First-principles data

Task: estimate the HSE06 + SOC result for holes in stannite Cu₂ZnSiS₄ [I4̄2m, no. 121].
Answer: Seebeck coefficient at 600 K and a carrier concentration of 1e+18 cm⁻³ 678 μV/K, Seebeck coefficient at 600 K and a carrier concentration of 1e+19 cm⁻³ 481 μV/K, Seebeck coefficient at 600 K and a carrier concentration of 1e+20 cm⁻³ 290 μV/K and Seebeck coefficient at 600 K and a carrier concentration of 1e+21 cm⁻³ 146 μV/K

Q: What does HSE06 + SOC give for holes in CuP2 [P21/c]?
A: The Seebeck coefficient at 600 K and a carrier concentration of 1e+18 cm⁻³ is 677 μV/K, the Seebeck coefficient at 600 K and a carrier concentration of 1e+19 cm⁻³ is 479 μV/K, the Seebeck coefficient at 600 K and a carrier concentration of 1e+20 cm⁻³ is 284 μV/K and the Seebeck coefficient at 600 K and a carrier concentration of 1e+21 cm⁻³ is 111 μV/K.

Task: estimate the r2SCAN + SOC result for electrons in Hg3CdSe4 [Pmn21] (remark: The undoped crystal's own electrons and holes change the coefficient by 10 μV/K or more up to 10¹⁸ per cm³ at 300 K, up to 10¹⁸ at 600 K and up to 10¹⁹ at 900 K, and the second set's often at heavier doping and lower temperature too. Those values hang on the gap, and on giving electrons and holes the same relaxation time. r2SCAN can close a real gap. HSE06 gives these bands a gap of 0.21 eV).
Answer: Seebeck coefficient at 600 K and a carrier concentration of 1e+18 cm⁻³ -79 μV/K and Seebeck coefficient at 600 K and a carrier concentration of 1e+19 cm⁻³ -81 μV/K

Task: estimate the r2SCAN + SOC result for n-type conduction in Al₂BiSb [I4̄2d, no. 122] (remark: The undoped crystal's own electrons and holes change the coefficient by 10 μV/K or more up to 10¹⁸ per cm³ at 900 K, and the second set's often at heavier doping and lower temperature too. Those values hang on the gap, and on giving electrons and holes the same relaxation time. r2SCAN usually makes a gap too narrow. HSE06 gives these bands a gap of 0.86 eV).
Answer: Seebeck coefficient at 600 K and a carrier concentration of 1e+18 cm⁻³ -526 μV/K, Seebeck coefficient at 600 K and a carrier concentration of 1e+19 cm⁻³ -351 μV/K, Seebeck coefficient at 600 K and a carrier concentration of 1e+20 cm⁻³ -206 μV/K and Seebeck coefficient at 600 K and a carrier concentration of 1e+21 cm⁻³ -84 μV/K